Simulation summary

formula & space group & theory & result \\
\hline
CaGa2O4 & P21/m & r²SCAN & cell volume (Z = 2) 158.3 Å³; volume per atom 11.31 Å³ \\
BaRu2GeP & I4mm & r²SCAN & cell volume 205.6 Å³; number of atoms in the cell 10 \\
Sc2TaMoC4 & P63/mmc & r²SCAN & cell volume 182.2 Å³; number of atoms in the cell 16 \\
WPtHg & P4/nmm & HISS & cell volume (Z = 2) 103.0 Å³ \\